Simulation summary

Task: estimate the DD-RSH-CAM result for CaSnF6 (P312) (at 4 GPa).
Answer: calculated direct band gap 12.69 eV

Task: estimate the hybrid DFT (HSE06) result for InAgTe2O8 (C2/m).
Answer: calculated direct band gap 2.028 eV

Q: What does DD-PBE0 give for SrGeN2 (I-42d)?
A: The calculated direct band gap is 4.225 eV.

Task: estimate the HSE03 result for TiSiC2 (P63mc) (-0.75% strain applied along the [11-20] axis).
Answer: calculated direct band gap 1.803 eV